Q: What does MACE-MPA-0 (machine-learned potential) give for WCrSi4 (C2/m, No. 12)?
A: The unit-cell volume (12 atoms) is 154.3 Å³.

Q: What does r2SCAN+rVV10 give for CrSBr (P42/mmc)?
A: The unit cell volume is 255.0 Å³ and the number of atoms in the cell is 12.

Q: What does GFN1-xTB (tight binding) give for SnSi3 (Fmm2, No. 42)?
A: The unit-cell volume is 407.2 Å³, the number of atoms in the cell is 16 and the volume per atom is 25.45 Å³.

Q: What does PBEsol give for HfZrSiN4 (I2_12_12_1, No. 24)?
A: The volume of the unit cell is 344.6 Å³ and the number of formula units Z is 4.

Q: What does EAM (force field) give for AgAl (P-6m2) (remark: doubtful: it relaxed to a cell whose proportions differ from the given one's by over 8%)?
A: The cell volume V is 33.70 Å³, the number of formula units Z is 1 and the volume per atom is 16.85 Å³.

Q: What does PET-OMAD-S (machine-learned potential) give for AlBN2 (R3m)?
A: The cell volume (hexagonal axes) is 98.45 Å³, the number of atoms in the cell is 12 and the volume per atom is 8.204 Å³.

Task: estimate the LDA result for ScAuAg (P4/mmm, No. 123).
Answer: unit cell volume (6 atoms) 103.6 Å³

Q: What does r2SCAN+D4 give for MoAsTeSe (P-3m1)?
A: The unit-cell volume (Z = 2) is 190.3 Å³ and the volume per atom is 23.79 Å³.

Q: What does PBEsol give for Sr2MgAu (Amm2, No. 38)?
A: The cell volume V is 258.6 Å³ and the number of formula units Z is 2.

Task: estimate the r2SCAN+D3(BJ)+SOC result for Bi3SbSe6 (R3m, No. 160).
Answer: cell volume (hexagonal axes) 850.2 Å³ and number of atoms in the cell 30

Q: What does PET-OMat-S+D3(BJ) (machine-learned potential) give for gray arsenic (R-3m, No. 166)?
A: The conventional cell volume (hexagonal axes, 6 atoms) is 126.8 Å³.

Task: estimate the PBE result for TiOS (Cmmm, No. 65).
Answer: unit-cell volume (12 atoms) 173.4 Å³ and volume per atom 14.45 Å³

Q: What does HSE06 give for Cu4Al5 (P-1)?
A: The conventional cell volume is 125.8 Å³, the number of formula units Z is 1 and the volume per atom is 13.98 Å³.

Task: estimate the r2SCAN result for InNb3N4 (Pm-3m, No. 221).
Answer: volume of the unit cell 90.64 Å³ and number of atoms in the cell 8

Q: What does PBEsol give for TaMnIr6 (P4/mmm)?
A: The unit cell volume is 113.0 Å³ and the number of formula units Z is 1.

Task: estimate the PBEsol result for η-Mn3N2 (I4/mmm) (remark: not the ground state).
Answer: volume of the conventional unit cell (Z = 2) 92.49 Å³

Task: estimate the r2SCAN result for Zr8C6Sb5 (P2/m, No. 10).
Answer: unit cell volume (19 atoms) 365.0 Å³ and volume per atom 19.21 Å³

Q: What does PBE give for In4AsP3 (Amm2, No. 38)?
A: The unit cell volume (16 atoms) is 435.1 Å³.

Q: What does r2SCAN give for CsLuO2 (R-3m, No. 166)?
A: The unit cell volume (hexagonal axes, Z = 3) is 213.5 Å³.

Q: What does r2SCAN give for AsTe (Fm-3m, No. 225)?
A: The volume of the conventional unit cell is 205.2 Å³ and the number of formula units Z is 4.

Q: What does r2SCAN give for SrCeH5 (Cc, No. 9)?
A: The unit cell volume is 356.2 Å³ and the number of atoms in the cell is 28.

Q: What does PBEsol give for Sr2Al3Ge (P-6m2, No. 187)?
A: The conventional cell volume is 156.5 Å³, the number of formula units Z is 1 and the volume per atom is 26.09 Å³.

Task: estimate the r2SCAN result for AgRa2ReS6 (Fm-3m).
Answer: cell volume V (Z = 4) 967.4 Å³

Q: What does r2SCAN give for MnNiAs (Pnma)?
A: The unit-cell volume (12 atoms) is 166.3 Å³ and the volume per atom is 13.86 Å³.

Task: estimate the r2SCAN result for Ta3NbN4 (P-6m2).
Answer: conventional cell volume 86.32 Å³, number of formula units Z 1 and volume per atom 10.79 Å³

Q: What does r2SCAN give for Fe8Co4GaGe3 (P-43m, No. 215)?
A: The unit cell volume (16 atoms) is 185.6 Å³.

Task: estimate the r2SCAN result for CsRbSe2 (Pmc21).
Answer: unit-cell volume 291.8 Å³ and number of formula units Z 2

Task: estimate the r2SCAN result for Sc4AsS3 (I4/mmm, No. 139).
Answer: conventional cell volume (16 atoms) 294.7 Å³ and volume per atom 18.42 Å³

Q: What does PBE0 give for Sr4GeSeI2 (P2/m, No. 10)?
A: The unit cell volume (Z = 1) is 295.5 Å³.

Q: What does PBEsol give for Ge2SiN4 (P21/m)?
A: The conventional cell volume (14 atoms) is 166.0 Å³.

Q: What does r2SCAN+U give for NiPd2Cl6 (C2/m, No. 12)?
A: The volume of the conventional unit cell (18 atoms) is 405.5 Å³ and the volume per atom is 22.53 Å³.

Task: estimate the EAM (force field) result for Cu3Au-type Ag3Au.
Answer: cell volume 67.25 Å³ and number of atoms in the cell 4